Computed values

| formula | space group | system | functional | remark | result |
|---|---|---|---|---|---|
| Mn₂HfSe₆ | C2/m | - | r²SCAN+rVV10 | - | critical temperature for antiferromagnetic order 200 K; magnetic ordering temperature in the mean-field approximation 354 K; ΘCW 290 K; energy width of the spin-wave spectrum 90 meV; maximum magnon velocity v_max 8.0 km s⁻¹; slowest magnon speed 3.3 km s⁻¹ |
| cubic Ti₂C | - | - | r²SCAN | - | NN Ti–C separation 2.10 Å |
| RuW2Se4 | P-1 | - | r²SCAN shifted to the HSE06 gap | - | calculated offset of the absorption onset above the band gap 0.04 eV; E_onset (direct absorption, α = 10/μm) 1.58 eV; direct absorption coefficient at 589 nm 25 per μm; maximum theoretical PV efficiency for a 0.5-micrometer-thick absorber (direct absorption only) 30.9 % |
| Ag₄TiSe₄ | I4̄2m | holes | r²SCAN+SOC | The undoped crystal's own electrons and holes change the coefficient by 10 μV/K or more up to 10¹⁸ per cm³ at 900 K, and the second set's often at heavier doping and lower temperature too. Those values hang on the gap, and on giving electrons and holes the same relaxation time. r2SCAN usually makes a gap too narrow | Seebeck coefficient at 900 K and a carrier concentration of 1e+18 cm⁻³ 722 μV/K; Seebeck coefficient at 900 K and a carrier concentration of 1e+19 cm⁻³ 544 μV/K; Seebeck coefficient at 900 K and a carrier concentration of 1e+20 cm⁻³ 347 μV/K; Seebeck coefficient at 900 K and a carrier concentration of 1e+21 cm⁻³ 165 μV/K |
| Ag2SnGeS4 | Pmn21 | - | r²SCAN+SOC | - | intrinsic S at 900 K 153 μV/K |
| Zr₂MnGe₂ | P4/mbm | - | r²SCAN | - | volume-normalised absorption cross-section of a small spherical particle in water over 400–700 nm 13 μm²/μm³; volume-normalised absorption cross-section of a small spherical particle in water over 700–1350 nm 5.2 μm²/μm³ |
| Sc3SiTe2 | P-3m1 | - | r²SCAN | - | density 4.82 g/cm^3; E_hull (compound itself excluded from the hull) 42 meV atom⁻¹; cohesive energy (E_coh) 4.71 eV/atom; total DOS at the Fermi energy 0.40 per eV per atom |
| Rb₂NaPuCl₆ | P2₁/c | - | HSE | - | calculated min. direct gap 3.74 eV |
| YFeIrSi₂ | I4̄m2 | - | r²SCAN | - | formation energy per atom -0.87 eV/atom |
| Bi₃AuO₆ | P2/m | - | r²SCAN | - | C44 20.2 GPa; C55 28.4 GPa; C66 27.4 GPa; C15 -3.4 GPa; C25 -2.2 GPa; C35 -33.8 GPa |
| Sc₃Hf₃TiN₈ | R3̄m | - | r²SCAN | - | unscreened Drude plasma energy 3.82 eV; lowest plasmon energy 14.29 eV; percentage of solar radiation absorbed by an opaque slab 66 %; luminous transmittance of a 10 nm thick film 76 %; width of the hyperbolic region 0.00 eV; mean imaginary dielectric constant ε₂ due to interband transitions at wavelengths of 800 to 2500 nm 0.78 |
| L21 Fe₂MnGa | - | - | r²SCAN | not the ground state; doubtful; without LO-TO splitting | maximum zone-center phonon frequency (no LO-TO splitting) 276 cm^-1 |
| Th₃N₄(0001) (R3̄m) on SrZnO₂(001) (Pnma) | - | - | r²SCAN+rVV10 | - | W_sep 1.74 J m-2; d_min (film–substrate) 2.08 Å; interface dipole barrier 0.00 eV |
| Pd₅CdSe | P4/mmm | - | r²SCAN | metallic, and in good metals electrons carry most of the heat | κe (Wiedemann–Franz, 300 K) 28 W/(m K); K/G 3.14; longitudinal elastic wave velocity (vl) 4.45 km s⁻¹; transverse acoustic velocity 2.10 km s⁻¹; average acoustic velocity 2.37 km s⁻¹; θ_Debye 277 K; minimum phonon thermal conductivity 0.75 W/(m K) |
| CuMoO₄-III(100) surface | - | t_film = 13.9 Å | GGA-PBEsol | not the ground state; doubtful | work function φ 5.04 eV |
| olivine-type Ca₂SiSe₄ | - | vacancy on the Si sublattice | r²SCAN+rVV10 with HSE06 band edges | further charges may be stable | ZPL of the conduction-band-to-defect transition (initial charge state +1) 2.27 eV; Franck–Condon shift for electron capture at charge +1 0.73 eV; Eem (radiative e⁻ capture, initial charge +1) 1.54 eV; luminescence band width at 300 K for capture of an electron by the defect with charge +1 0.47 eV |
| beta-Si₃N₄ | - | interstitial Mn | DD-RSH-CAM | further charges may be stable | charge-state transition level (+2/+1) referenced to the VBM 4.50 eV; charge-state transition level (+2/+1) under the CBM 2.41 eV |
| GaHfO₃ | P3̄1m | - | r²SCAN | - | elastic shear modulus 50 GPa; modulus of elasticity 131 GPa |
| Na₂CeAcTe₄ | P2/m | - | r²SCAN+rVV10 | - | Ce spin moment magnitude (with SOC) 1.04 Bohr magnetons |
| K4BeP2 | R-3m | interstitial P, in the growth that favours it most | r²SCAN+rVV10 with HSE06 band edges | further charges may be stable | charge-state 0 formation energy (EF at the VB maximum) 0.79 eV; charge-state -1 formation energy (EF at the VB maximum) 2.75 eV |
| Ba₄Nb₂TeO₁₂ | R3m | - | r²SCAN | - | formation energy per atom -2.82 eV/atom |
| (NH₄)₂Ni(SO₄)₂·6H₂O | P2₁/c | - | r²SCAN+U+rVV10 | - | CBM effective mass 45.00 m_0 |
| Pb₄SnS₅ | I4/m | - | GGA-PBEsol | - | bulk modulus B 60 GPa |
| Mg₂Y₆Ga₃Si | I4mm | - | MACE-MPA-0 (machine-learned potential) | - | lowest zone-centre optic mode frequency (negative when imaginary) 61.36 cm^-1 |